Simulation summary

According to r2SCAN, AlMo₂Si₃ (space group P3₁12, no. 151) has a unit-cell volume (18 atoms) of 246.6 Å³ and a volume per atom of 13.70 Å³.